According to MACE-MPA-0 (machine-learned potential), the neutral Mg vacancy (V_Mg) in cubic MgCu2 (space group Fd-3m) (24-atom cell, Mg-rich) has a ΔE_f of 1.58 eV.
According to r2SCAN+SOC, a neutral W vacancy in WMoO2S2 (space group P-6m2) (24-atom cell, from the pure elements) (remark: doubtful: it includes the strain energy of another functional's geometry) has a ΔE_f of 5.90 eV.
According to PBEsol, the neutral N vacancy (V_N) (next to 1 Ga and 5 Sc) in monoclinic Sc3InGaN5 (space group Cm) (30-atom cell, from the pure elements) has a ΔE_f of 3.54 eV.
At the LDA level, the neutral Tl vacancy (V_Tl) in rhombohedral Na6TlBi (space group R-3m) (32-atom cell, from the pure elements) (remark: doubtful: it includes the strain energy of another functional's geometry) shows a ΔE_f of 0.57 eV.
According to PBEsol, a neutral Ni-on-Hf antisite in SrHfNi2Sb2 (space group R3m) (24-atom cell, from the pure elements) has a ΔE_f of 2.82 eV.
According to PBEsol, a neutral Pt vacancy in Sr2PtAgAs2 (space group P-6m2) (24-atom cell, from the pure elements) has a ΔE_f of 0.93 eV.
At the PBEsol level, the neutral Pt vacancy (V_Pt) in a sheet of PtSe2 (36-atom cell, Pt-rich) shows a ΔE_f of 3.33 eV.
According to PBEsol, a neutral Sb antisite on the Te site (Sb_Te) (site 1 of 6) in a sheet of Bi3SbTe6 (20-atom cell, from the pure elements) (remark: doubtful: it includes the strain energy of another functional's geometry) has a ΔE_f of 1.24 eV.
At the PET-OMat-S (machine-learned potential) level, a neutral Sn antisite on the Ti site (Sn_Ti) in Heusler TiFe2Sn (space group Fm-3m) (32-atom cell, from the pure elements) shows a ΔE_f of 2.30 eV.
According to vdW-DF-cx, a neutral P antisite on the In site (P_In) (next to 1 P and 3 Sb) in trigonal In2PSb (space group P3m1) (36-atom cell, from the pure elements) (remark: doubtful: it includes the strain energy of another functional's geometry) has a ΔE_f of 1.51 eV.
According to r2SCAN, the neutral S vacancy (V_S) in wurtzite ZnS (space group P63mc) (36-atom cell, S-rich) has a ΔE_f of 4.16 eV.
According to r2SCAN, the neutral Al vacancy (V_Al) (next to 6 Al, 4 Cu and 1 Ni) in trigonal CoNiCu2Al6 (space group P3m1) (30-atom cell, from the pure elements) has a ΔE_f of 2.49 eV.
According to PBE, a neutral Li antisite on the Nb site (Li_Nb) in orthorhombic LiGeNbO5 (space group Pnma) (32-atom cell, from the pure elements) has a ΔE_f of 11.91 eV.
At the MACE-MPA-0 (machine-learned potential) level, the neutral O vacancy (V_O) in spinel ZnGa2O4 (28-atom cell, from the pure elements) shows a ΔE_f of 5.12 eV.
At the PBE level, the neutral P vacancy (V_P) (next to 6 Ag and 3 Ca) in hexagonal CaAgP (space group P-62m) (27-atom cell, from the pure elements) shows a ΔE_f of 2.00 eV.
At the PBEsol level, a neutral C-on-Sn antisite (4-fold site) in Sn2Si4C5Ge (space group Pm) (24-atom cell, from the pure elements) shows a ΔE_f of 1.99 eV.
According to r2SCAN, the neutral Nb vacancy (V_Nb) in orthorhombic Nb2MoSi6 (space group C222) (36-atom cell, from the pure elements) has a ΔE_f of 3.73 eV.
According to LDA, the neutral Al vacancy (V_Al) in rhombohedral InAlPSb (space group R3m) (28-atom cell, from the pure elements) (remark: doubtful: it includes the strain energy of another functional's geometry) has a ΔE_f of 3.17 eV.
At the SCAN level, a neutral Cu interstitial in beta-Ge3N4 (space group P63/m) (28-atom cell, Ge-rich) (remark: doubtful: it includes the strain energy of another functional's geometry) shows a ΔE_f of 3.66 eV.
According to PBE+D3(BJ), a neutral Se antisite on the Sn site (Se_Sn) (site 2 of 4) in trigonal Sn4S5Se3 (space group P3m1) (36-atom cell, from the pure elements) has a ΔE_f of 1.73 eV.
At the LDA level, the neutral S vacancy (V_S) (site 3 of 3) in trigonal Sn2S3Te (space group P3m1) (24-atom cell, from the pure elements) (remark: doubtful: it includes the strain energy of another functional's geometry) shows a ΔE_f of 1.76 eV.
At the PET-OMat-S (machine-learned potential) level, the neutral Ga vacancy (V_Ga) (next to 4 As) in trigonal InGaAsSb (space group P3m1) (32-atom cell, from the pure elements) shows a ΔE_f of 2.48 eV.
At the PET-MAD-S 1.6 (machine-learned potential) level, the neutral Pt vacancy (V_Pt) (next to 2 S, 4 Se and 2 Ta) in monoclinic TaPt3S2Se6 (space group Pm) (36-atom cell, from the pure elements) (remark: doubtful: it includes the strain energy of another functional's geometry) shows a ΔE_f of 2.29 eV.
At the rev-vdW-DF2 level, the neutral Ga vacancy (V_Ga) in trigonal GaAl2PAs2 (space group P3m1) (24-atom cell, from the pure elements) (remark: doubtful: it includes the strain energy of another functional's geometry) shows a ΔE_f of 3.31 eV.
At the r2SCAN level, the neutral O vacancy (V_O) in orthorhombic TaO(AsO4) (space group Pnma) (O-rich) shows a ΔE_f of 2.27 eV.
According to PET-MAD-S 1.6 (machine-learned potential), the neutral Li vacancy (V_Li) in hexagonal LiPd (space group P-6m2) (36-atom cell, Li-rich) has a ΔE_f of 1.36 eV.
According to PBE+D3, a neutral Te antisite on the Se site (Te_Se) in hexagonal Ga2TeSe (space group P63mc) (72-atom cell, from the pure elements) (remark: doubtful: it includes the strain energy of another functional's geometry) has a ΔE_f of 0.50 eV.
At the PET-OMat-S+D3(BJ) (machine-learned potential) level, a neutral In-on-Cd antisite in CdZn2In2O6 (space group R3m) (44-atom cell, from the pure elements) shows a ΔE_f of -0.90 eV.
At the SevenNet-l3i5 (machine-learned potential) level, a neutral In vacancy in InGaO3 (space group R-3) (40-atom cell, from the pure elements) shows a ΔE_f of 7.58 eV.
According to SevenNet-l3i5 (machine-learned potential), the neutral O vacancy (V_O) in cubic Zr4Pd2O (space group Fd-3m) (28-atom cell, from the pure elements) has a ΔE_f of 6.02 eV.
At the PBEsol level, a neutral Ni vacancy in Ni2GeO4 (space group Fd-3m) (28-atom cell, from the pure elements) (remark: doubtful) shows a ΔE_f of 1.57 eV.
According to PBEsol, a neutral As antisite on the S site (As_S) in hexagonal Hf3As2S3 (space group P-62m) (24-atom cell, from the pure elements) has a ΔE_f of 2.02 eV.